DFT results

amorphous La50Ta50 oxide | r2SCAN+rVV10 (remark: a learned potential made the glass) | vibrational entropy S_vib at 300 K 2.74 k_B per atom | zero-point energy (ZPE) 62.7 meV/atom
intermetallic Sr2MgSn (Fm-3m) | r²SCAN | ΔE_hull 119 meV/atom | atomisation energy per atom 2.59 eV/atom | density of states at the Fermi energy 0.28 per eV per atom | bare linear specific-heat coefficient γb 2.64 mJ/(mol K²) | mass density 3.93 g/cm³ | formation energy per atom including spin-orbit coupling -0.454 eV/atom
Sr2Cu3S5 (Immm) | PBEsol+DMFT | linear specific heat coefficient γ 9.90 mJ/(mol K²)
zinc platinum oxide (ZnPt3O6) (Cmmm), element: Zn | r2SCAN, harmonic | upper bound over lower bound of the lowest forbidden phonon frequency range (DFT-r2SCAN, 1 if there is none) 1.03 | r2SCAN ZPE 72.5 meV/atom | harmonic vibrational entropy at 298 K from r2SCAN 186 J/(mol K) | Zn phonon band center from r2SCAN 138 cm^-1 | r²SCAN average force constant of zinc 82 N/m | 1D u_rms(Zn) at 0 K (r2SCAN) 0.0457 angstrom
Cr2CN (Pmm2) | r²SCAN | ΔE_hull 170 meV/atom | atomisation energy per atom 5.11 eV/atom | density of states at the Fermi energy 0.44 per eV per atom | bare linear specific-heat coefficient γb 4.12 mJ/(mol K²) | mass density 6.69 g/cm³
ruthenium rhodium phosphide (RuRhP) (Pnma) | r²SCAN | ΔE_hull 88 meV/atom | atomisation energy per atom 5.61 eV/atom | density of states at the Fermi energy 0.49 per eV per atom | bare linear specific-heat coefficient γb 3.42 mJ/(mol K²) | mass density 9.80 g/cm³
intermetallic TmFe6Ga6 (Immm) | r²SCAN | ΔE_hull 0.0 meV/atom | density of states at the Fermi energy 0.39 per eV per atom | bare linear specific-heat coefficient γb 12.1 mJ/(mol K²) | mass density 8.38 g/cm³ | net magnetic moment excluding 4f moments 13.04 μB per formula unit
Au2GaBi2 (C2/m) | r²SCAN | ΔE_hull 86 meV/atom | atomisation energy per atom 2.86 eV/atom | density of states at the Fermi energy 0.40 per eV per atom | bare linear specific-heat coefficient γb 4.70 mJ/(mol K²) | mass density 12.36 g/cm³ | formation energy per atom including spin-orbit coupling 0.000 eV/atom